Simulation summary

formula	symmetry	case	theory	remark	result
Cr2TiZr2N5	R3m	neutral Zr vacancy (site 1 of 2), 40-atom cell	r²SCAN	not the ground state	average DOS within approximately ±0.4 eV of the Fermi level 0.223 states/eV per atom; spin polarization near the Fermi level -18.69 %; total spin magnetic moment of the cell 20.69 μ_B; largest on-site spin moment 2.477 μ_B
I41/a NbO2(100) on P63/m Si3N4(11-20)	-	-	r2SCAN+rVV10 with HSE06 band edges	-	band offset VBM(film) − VBM(substrate) 3.31 eV; band offset CBM(film) − CBM(substrate) -0.96 eV
MgO₃Zr	#148	-	derived from HSE06, and from the study of self-trapping (r2SCAN, with the carrier's self-interaction removed), with any spin-orbit correction	-	calculated Eg (incl. any SOC shift) − small electron polaron level depth 4.24 eV
Au₇Ca₃Si₄	#44	-	r²SCAN	-	NN Au–Si separation 2.45 Å; shortest Si–Si bond length 2.47 Å; shortest Au–Au bond length 2.76 Å; NN Ca–Au separation 2.99 Å; NN Ca–Si separation 3.06 Å
MoNb₂Se₁₆V₄W	#38	-	HSE06	-	calculated Eg 0.0 eV
Ti2PtAs2	P63/mmc	-	r²SCAN	-	⟨V_Bader⟩(Ti) 11.2 Å^3; ⟨V_Bader⟩(Pt) 20.2 Å^3; ⟨V_Bader⟩(As) 21.6 Å^3
Ce₂O₂Sb	#139	-	r²SCAN	-	net magnetic moment μ 0.3 Bohr magnetons per atom
Fe3AlGe	R-3m	(01-12) surface, ending in FeAl over 2 Fe	r²SCAN	-	E_vac − EF 4.5 eV
S₃SeZn₄	#215	S-site N	HSE06	-	E(+/0) - E_VBM 0.08 eV; E_CBM - E(+/0) 2.98 eV; E(0/-) - E_VBM 0.15 eV; E_CBM - E(0/-) 2.91 eV
Sc8P3NS4	R-3m	-	r²SCAN	-	average Bader charge of Sc 1.69 e; average Bader charge of P -1.87 e; average Bader charge of N -2.00 e; average Bader charge of S -1.49 e
BaBrHO	#62	O-site N	DD-RSH-CAM	-	E(0/-) - E_VBM 4.72 eV; E_CBM - E(0/-) 2.82 eV
Br₄HgInPbTl	#8	-	PBEsol	-	bulk elastic modulus 20 GPa
K₂Ni₂Se₄U	#2	-	r²SCAN	-	calculated Eg 0.0 eV
CsCuTe₃Y	#63	-	optB86b-vdW	-	formation enthalpy -1.0 eV atom⁻¹
Cu2MnO4	I41/amd	-	r2SCAN+U	-	formation enthalpy -1.0 eV atom⁻¹
As₂Ba₂OSr₂	#139	-	r2SCAN+rVV10	-	Ba phonon band center 75 cm⁻¹; Sr phonon band center 125 cm⁻¹; As phonon band center 113 cm⁻¹; O phonon band center 302 cm⁻¹